Computed values

Task: estimate the DFT-LDA result for chalcopyrite zinc silicon diarsenide.
Answer: unit cell volume 339.0 Å³ and number of formula units Z 4

Q: What does r2SCAN meta-GGA give for MgZnBr4 (P2/m)?
A: The unit cell volume (6 atoms) is 163.2 Å³.

Task: estimate the r2SCAN meta-GGA result for BaSr2Pb3O9 (P4/mmm).
Answer: unit cell volume 231.6 Å³ and number of formula units Z 1

Q: What does r2SCAN meta-GGA give for Ba2PdIn7 (P-4m2)?
A: The unit cell volume (10 atoms) is 287.1 Å³.

Q: What does GFN1-xTB (tight binding) give for Ga3AlPAs3 (Cm)?
A: The unit cell volume (16 atoms) is 368.6 Å³ and the volume per atom is 23.04 Å³.

Q: What does DFT (PBEsol) give for SrZn5 (P6/mmm)?
A: The unit cell volume (Z = 1) is 106.5 Å³.

Task: estimate the r2SCAN meta-GGA result for W2SeS3 (P6_3/mmc).
Answer: unit cell volume (24 atoms) 475.0 Å³ and volume per atom 19.79 Å³

Q: What does SevenNet-l3i5 (machine-learned potential) give for CoNiO2 (C2/m) (remark: doubtful)?
A: The unit cell volume (Z = 2) is 78.41 Å³.

Task: estimate the DFT (PBE) result for TbCrPb (Pnma).
Answer: unit cell volume 296.4 Å³ and number of atoms in the cell 12

Q: What does DFT (PBEsol) give for LaY4Cu (P4/mmm)?
A: The unit cell volume is 167.5 Å³ and the number of formula units Z is 1.

Q: What does HSE06+D3 give for TmNi2B2C (thulium nickel borocarbide) (I4/mmm)?
A: The unit cell volume (Z = 2) is 121.1 Å³.

Q: What does DFT (PBE) give for LaGeSi (P63/mmc)?
A: The unit cell volume (Z = 2) is 140.8 Å³.